DFT results

crystal; symmetry; method; bulk modulus B [GPa]
rhombohedral Y2NiCoO6; R-3; r2SCAN+U; 181
hexagonal Y3AlTiS7; P63; r2SCAN meta-GGA; 65
tetragonal Rh4In3Sn; I4/mmm; r2SCAN meta-GGA; 170
NaNb3O8; Ibam; r2SCAN meta-GGA; 188